| Crystal | Space group | Functional | Result |
|---|---|---|---|
| HfZrS$_{2}$Se$_{2}$ | C2 | GGA-PBEsol | unit cell volume (24 atoms) 720.4 Å³; volume per atom 30.02 Å³ |
| C15 ZrV$_{2}$ | Fd$\bar{3}$m | r²SCAN | unit cell volume 408.5 Å³; number of formula units Z 8; volume per atom 17.02 Å³ |
| MgLaAlO$_{4}$ | Aem2 | GGA-PBEsol | unit cell volume 363.8 Å³; number of atoms in the cell 28; volume per atom 12.99 Å³ |
| AlAsO4 | C2221 | MACE-MPA-0 (machine-learned potential) | unit cell volume 402.5 Å³; number of formula units Z 4 |